First-principles data

Within PBEsol+DMFT, V₆O [P-31m] (using the Ti₆O cell parameters) is found to have a Sommerfeld coefficient γ of 56.686 mJ/(mol K²).